AlRb$_{5}$O$_{4}$ (Pca2$_{1}$, #29) | r2SCAN | volume of the unit cell (40 atoms): 898.0 Å³ | volume per atom: 22.45 Å³
Rh$_{12}$Ce$_{4}$Si (Im$\bar{3}$m, #229) | r2SCAN | volume of the unit cell (Z = 2): 560.3 Å³
Au$_{3}$InO$_{2}$ (Pmma, #51) | SevenNet-0 (machine-learned potential) | volume of the unit cell (Z = 2): 217.2 Å³
Ga$_{2}$PAs (Cm, #8) | GFN1-xTB (tight binding) | volume of the unit cell: 556.4 Å³ | number of formula units Z: 6
YCF (C2/m, #12) | r2SCAN+rVV10 | volume of the unit cell: 166.3 Å³ | number of atoms in the cell: 12
SnCr$_{2}$S$_{4}$ (P2/m, #10) | r2SCAN | volume of the unit cell: 142.1 Å³ | number of atoms in the cell: 7
In2Te5 (I4/m) | r2SCAN | volume of the unit cell: 500.5 Å³ | number of atoms in the cell: 14 | volume per atom: 35.75 Å³
Ni$_{5}$Si (P$\bar{6}$2m, #189) | PBEsol | volume of the unit cell: 62.08 Å³ | number of formula units Z: 1
hcp erbium | r2SCAN0 | volume of the unit cell: 63.48 Å³ | number of atoms in the cell: 2
CaMgS2 (Cmcm) | LDA | volume of the unit cell (Z = 4): 336.3 Å³
Sc$_{3}$B$_{4}$ (R$\bar{3}$m, #166) | LDA | volume of the unit cell (hexagonal axes): 243.2 Å³ | number of atoms in the cell: 21
Ca2HgPb (Fm-3m) | LDA | volume of the unit cell: 412.2 Å³ | number of atoms in the cell: 16
Ca2In2Se5 (P-3m1) | LDA | volume of the unit cell: 242.3 Å³ | number of formula units Z: 1 | volume per atom: 26.92 Å³
Zn$_{5}$S$_{3}$Se$_{2}$ (R3m, #160) | MACE-MPA-0 (machine-learned potential) | volume of the unit cell (hexagonal axes): 647.3 Å³ | number of formula units Z: 3
YMnO3 (P63cm) | r2SCAN+D3 | volume of the unit cell: 367.8 Å³ | number of formula units Z: 6
ternary skutterudite Rh$_{2}$Ge$_{3}$Se$_{3}$ (R$\bar{3}$, #148) | r2SCAN | volume of the unit cell (hexagonal axes, Z = 12): 1901 Å³ | volume per atom: 19.80 Å³
Al$_{6}$Zn$_{2}$HfY$_{3}$ (R3m, #160) | PBEsol | volume of the unit cell (hexagonal axes): 672.0 Å³ | number of atoms in the cell: 36
ZnAu$_{2}$Ti (Fm$\bar{3}$m, #225) | r2SCAN | volume of the unit cell: 259.2 Å³ | number of atoms in the cell: 16
Mg$_{8}$CaB$_{12}$O$_{3}$ (P3m1, #156) | r2SCAN | volume of the unit cell (Z = 1): 236.6 Å³
Zn$_{4}$BeSe$_{3}$Te$_{2}$ (Imm2, #44) | r2SCAN+SOC | volume of the unit cell (Z = 2): 476.4 Å³
TiHfTe$_{4}$ (P2/m, #10) | HSE06+D3(BJ) | volume of the unit cell: 157.4 Å³ | number of formula units Z: 1 | volume per atom: 26.23 Å³
Al$_{2}$NiRh (Cmmm, #65) | HSE06 (remark: doubtful: it relaxed to a cell whose proportions differ from the given one's by over 8%) | volume of the unit cell (8 atoms): 100.5 Å³
CdCuTlTe$_{2}$ (I$\bar{4}$m2, #119) | r2SCAN+rVV10 | volume of the unit cell (10 atoms): 278.7 Å³
Ba$_{5}$N$_{2}$SeS (Cm, #8) | HSE06 | volume of the unit cell (Z = 2): 548.5 Å³
Zn$_{5}$Mg$_{2}$O$_{7}$ (R3m, #160) | vdW-DF-cx | volume of the unit cell (hexagonal axes): 505.5 Å³ | number of atoms in the cell: 42 | volume per atom: 12.04 Å³
ordered Si$_{0.25}$Ge$_{0.75}$O$_{2}$ (P1, #1) | MACE-MPA-0+D3(BJ) (machine-learned potential) | volume of the unit cell: 201.2 Å³ | number of atoms in the cell: 12 | volume per atom: 16.77 Å³
Cd$_{2}$BaP$_{2}$ (P$\bar{3}$m1, #164) | r2SCAN+rVV10 | volume of the unit cell: 126.7 Å³ | number of atoms in the cell: 5
WC-type molybdenum mononitride (P$\bar{6}$m2, #187) | r2SCAN+D3(BJ) | volume of the unit cell: 20.03 Å³ | number of formula units Z: 1
GaIF (P$\bar{1}$, #2) | r2SCAN+rVV10 | volume of the unit cell (6 atoms): 166.3 Å³ | volume per atom: 27.71 Å³
C15 Bi$_{2}$Rb | PBE | volume of the unit cell (24 atoms): 916.7 Å³
VNbN$_{2}$ (P$\bar{6}$m2, #187) | r2SCAN | volume of the unit cell: 39.01 Å³ | number of formula units Z: 1
RbLi2As (R3m) | PBEsol | volume of the unit cell (hexagonal axes, 12 atoms): 319.3 Å³